Q: What does r²SCAN give for a random alloy of Sr2.7Ba0.3V2O8 (space group R-3m) (remark: The cell didn't keep the structure that is given, since the atoms of one kind of site moved 0.20 Å together, so its values are those of a distorted form)?
A: The avg. interatomic distance for bonded Sr–O pairs is 2.73 Å and the avg. interatomic distance for bonded Ba–O pairs is 2.80 Å.